DFT results

According to r2SCAN meta-GGA, YRbP₄O₁₂ in P2₁/c, monoclinic has a formation energy relative to the convex hull of 0.0 meV/atom, an atomization energy per atom of 5.59 eV atom⁻¹ and a crystal density of 3.38 g cm⁻³.
At the HSE06 hybrid DFT level, ordered Mg₀.₂₅Cd₀.₂₅Hg₀.₅Se in P4mm, tetragonal shows a calculated bandgap of 0.0 eV.
According to r2SCAN meta-GGA, GaTa₂N in P6₃/mmc, hexagonal has a DOS at EF with SOC of 0.30 per eV per atom.
At the r2SCAN meta-GGA level, Pd₃Ni₂Ti in Cmmm, orthorhombic shows an average spin moment per Ni atom including induced moments of 0.45 μB.
At the r2SCAN+rVV10 level, AgBi2GaO5 in P21/c shows a total magnetic moment per atom of 0.0 μ_B/atom.
According to r2SCAN meta-GGA, AuNi₂Sc₃ in P4/mmm, tetragonal has a B0 of 116 GPa.
Measurements on NaO2Cl (C2/c) find a formation enthalpy of -307 kJ/mol, or -0.795 eV/atom (298.15 K). According to HSE06 hybrid DFT, NaO2Cl in C2/c has an E_form of -0.6 eV atom⁻¹.
At the r2SCAN meta-GGA level, MnP-type ZrTe (600 K) shows an ω at 50% κph accumulation of 62 1/cm and an ω at 90% κph accumulation of 124 1/cm.
According to HSE06 hybrid DFT, InY₃Mg₂(110) surface in P4/mmm, tetragonal (slab thickness = 8.0 Å) has a work function of 3.7 eV.
According to r2SCAN meta-GGA, Ti₄MgSe₈ in C2/m, monoclinic has a plasma frequency of 1.69 eV, a √⟨v_F²⟩ of 2.17 ×10⁵ m/s, a product of resistivity and mean free path of 41.0 ×10⁻¹⁶ Ω m², a minimum unscreened plasma frequency of 0.61 eV, a largest principal plasma frequency of 2.16 eV and a ρ0λ along the best axis of 26.6 ×10⁻¹⁶ Ω m².
At the mBJ level, NbBiSn₂O₆ in R3, rhombohedral (uniaxial ε_[11-20] = +4.5%, ε⊥ = 0) shows a calculated minimum direct energy gap of 2.659 eV.
According to r2SCAN+rVV10, an Er (10-10) (P6₃/mmc)/SrGa₄O₇ (100) (C2/c) stack (remark: this method failed a lab check: work of separation) has an ideal work of separation (W_sep) of 4.82 J/m2.
According to r2SCAN+SOC, n-type conduction in α-Hf₂O₉P₂ has a Seebeck coefficient (1e+18 cm⁻³ doping, 900 K) of -738 μV/K, a Seebeck coefficient (1e+19 cm⁻³ doping, 900 K) of -540 μV/K, a Seebeck coefficient (1e+20 cm⁻³ doping, 900 K) of -342 μV/K and a Seebeck coefficient (1e+21 cm⁻³ doping, 900 K) of -148 μV/K.
At the r2SCAN meta-GGA level, Pt₄Mg₄Ca₃ in Immm, orthorhombic shows a bulk resistivity times mean free path along the axis where the product is largest of 36.1 ×10⁻¹⁶ Ω m².
At the r2SCAN+rVV10 level, a neutral Te vacancy in Zn2TeSe in P-4m2 (Te-rich) shows a formation enthalpy of 3.2 eV.
When WSrO4 (I41/a) is measured, the density is 6.35 g/cm³ (scheelite, calculated from X-ray cell). At the r2SCANh level, scheelite-type WSrO₄ shows a calculated direct band gap of 5.90 eV, a calculated Eg^SOC of 5.86 eV, a crystal density of 6.36 g cm⁻³ and a signed distance to the hull of all other phases (positive above) of -123 meV/atom.
At the r2SCAN+rVV10 level, Ba3BiAs in Cmmm shows an imaginary dielectric function ε2 (interband only) at 3 eV of 9.3 and an imaginary dielectric function ε2 (interband only) at 5 eV of 6.6.
According to HSE06 hybrid DFT, HfLa₂O₅ in Pnma, orthorhombic has a calculated bandgap of 5.3 eV.
At the r2SCAN+rVV10 level, RbZrS2F in P21/m (at 300 K) shows an a-axis lattice thermal conductivity of 1.1 W/m·K, a κ_lat (b axis) of 3.1 W/m·K and a lattice thermal conductivity κl in the c direction of 0.59 W/m·K.
At the r2SCAN+rVV10 level, Cmcm Nb2B3(010) on P63/mmc InGaO3(10-10) shows a shortest interatomic distance across the interface of 2.24 Å and an interface dipole of -0.0107 eV.
According to r2SCAN meta-GGA, Ni2S3 in R-3c has a maximum sphere-projected spin moment of 0.55 μB.
At the r2SCAN meta-GGA level, BaCuAgAs2 in I-4m2 shows a bulk resistivity times mean free path along the axis where the product is largest of 37.2 ×10⁻¹⁶ Ω m².
At the r2SCAN+U level, CrCsF₆ in R-3m, rhombohedral shows a saturation magnetization of 0.083 T.
At the r2SCAN+rVV10 level, COS in R3m, rhombohedral shows an electron effective mass for density of states calculations of 7.1 m₀, a conduction-band effective DOS at 300 K of 4.8e+20 per cm³, an energy separation to the next conduction band of 0.00 eV, a hole mass of 3.7 m₀, a DOS effective mass m*_DOS (holes) of 7.7 m₀ and an effective density of states at the valence band edge at 300 K of 5.3e+20 per cm³.